DFT results

Formula	Symmetry	Theory	CIELAB lightness L*	CIELAB red-green coordinate a*	b* value	Colour coordinate C* (CIELAB)
MgIn₅Se₈	F-43m, #216	r²SCAN+rVV10	55	-2	-7	7